First-principles data

Within DFT-r2SCAN, Co₂PtNi₂ intermetallic (C2/m) is found to have a volume of the unit cell (Z = 2) of 117.4 Å³.
ClHIO (P-1) was studied in r2SCAN+D4, where its volume of the unit cell equals 180.7 Å³ and its number of atoms in the cell equals 8.
Na4FeO5 (P-1) was studied in r2SCAN+U, where its volume of the unit cell (20 atoms) equals 241.2 Å³ and its volume per atom equals 12.06 Å³.
Within DFT-PBEsol, AuSn3 (I4/mmm) is found to have a volume of the unit cell of 189.1 Å³ and a number of formula units Z of 2.
Within r2SCAN+SOC, V4Mo (R-3m) is found to have a volume of the unit cell (hexagonal axes) of 205.4 Å³, a number of atoms in the cell of 15 and a volume per atom of 13.69 Å³.
Within PBE0, EuLiPSe₄ (Ama2) is found to have a volume of the unit cell of 743.1 Å³ and a number of atoms in the cell of 28.
Within DFT-PBEsol, TiTa₅ intermetallic (P2₁/m) is found to have a volume of the unit cell of 209.4 Å³ and a number of atoms in the cell of 12.
Within PET-OMAD-S (machine-learned potential), the tungsten titanium oxide WTiO₄ (Cmmm) is found to have a volume of the unit cell (12 atoms) of 128.8 Å³.
the potassium lanthanum tin oxide KLaSn₂O₆ (P4/mmm) was studied in SCAN, where its volume of the unit cell (Z = 1) equals 133.6 Å³.
Within HSE12s, Cu₃ZnGa₂ intermetallic (P4/mmm) is found to have a volume of the unit cell (Z = 1) of 81.47 Å³ and a volume per atom of 13.58 Å³.
S₂SeTeZn₄ (R3m) was studied in vdW-DF3-opt2, where its volume of the unit cell (hexagonal axes, 24 atoms) equals 540.4 Å³.
Within DFT-PBE, Cs3Ag2Cl5 (P4/mmm) is found to have a volume of the unit cell (Z = 1) of 294.1 Å³.
Within B3LYP, CaGe₃Se₄ (Pm) is found to have a volume of the unit cell of 214.2 Å³ and a number of atoms in the cell of 8.
Al3Zn2Sn (P4/mmm) was studied in SOGGA, where its volume of the unit cell equals 103.4 Å³ and its number of atoms in the cell equals 6.
the cesium potassium niobium oxide CsKNb₂O₆ (R3m) was studied in DFT-r2SCAN, where its volume of the unit cell (hexagonal axes) equals 424.2 Å³, its number of atoms in the cell equals 30 and its volume per atom equals 14.14 Å³.
Within DFT-PBEsol, vanadium diphosphide (C2/m) is found to have a volume of the unit cell (12 atoms) of 159.0 Å³.
barium fluoride (P-62m) was studied in DFT-r2SCAN, where its volume of the unit cell equals 159.8 Å³, its number of atoms in the cell equals 9 and its volume per atom equals 17.75 Å³.
the lead bismuth selenide Pb₇Bi₄Se₁₃ (C2/m) was studied in DFT-r2SCAN, where its volume of the unit cell (48 atoms) equals 1432 Å³.
La3Rh2Sn7 (Cmmm) was studied in DFT-r2SCAN, where its volume of the unit cell equals 617.0 Å³ and its number of atoms in the cell equals 24.
Ca₂MgPdZn intermetallic (Imm2) was studied in PET-MAD-S 1.6 (machine-learned potential), where its volume of the unit cell (Z = 2) equals 238.0 Å³ and its volume per atom equals 23.80 Å³.
perovskite potassium trifluorozincate was studied in PET-MAD-S 1.6 (machine-learned potential), where its volume of the unit cell (5 atoms) equals 66.08 Å³ and its volume per atom equals 13.22 Å³.
Within DFT-PBE, Ge₂Si₂TaTi (C2) is found to have a volume of the unit cell (12 atoms) of 184.4 Å³.
GeI₂Sb (P-3m1) was studied in r2SCAN+rVV10, where its volume of the unit cell equals 559.8 Å³ and its number of atoms in the cell equals 16.
Within DFT-PBEsol, Mg2Cd2SSe2Te (Amm2) is found to have a volume of the unit cell of 442.2 Å³, a number of formula units Z of 2 and a volume per atom of 27.64 Å³.
Within DFT-PBEsol, the strontium ruthenium zinc oxide Sr₂RuZnO₆ (C2/m) is found to have a volume of the unit cell of 241.3 Å³ and a number of formula units Z of 2.
Within r2SCAN+rVV10, BiF₂O₄SrTa (Pc) is found to have a volume of the unit cell (Z = 2) of 243.9 Å³.
the sodium thallium palladium fluoride NaTlPdF₆ (P4₂nm) was studied in DFT-r2SCAN, where its volume of the unit cell (18 atoms) equals 265.1 Å³.
CaRhAl11 (C2/m) was studied in DFT-r2SCAN, where its volume of the unit cell (Z = 2) equals 439.4 Å³.
H2TeO4 (P212121) was studied in SevenNet-l3i5+D3(BJ) (machine-learned potential), where its volume of the unit cell (Z = 4) equals 320.7 Å³.
Within DFT-r2SCAN, Bi2GeWO8 (P-1) is found to have a volume of the unit cell (12 atoms) of 151.2 Å³.
the magnesium zinc oxide MgZn₂O₃ (Cm) was studied in SevenNet-l3i5 (machine-learned potential), where its volume of the unit cell (Z = 4) equals 296.4 Å³.
Within r2SCAN+SOC, Mo₅WRu₄ intermetallic (P4/mmm) is found to have a volume of the unit cell of 150.3 Å³ and a number of formula units Z of 1.